{"formula": "CdSnHg2S4", "sg": "Pmmm", "xc": "r²SCAN", "unit-cell volume [Å³]": 172.8, "number of formula units Z": 1}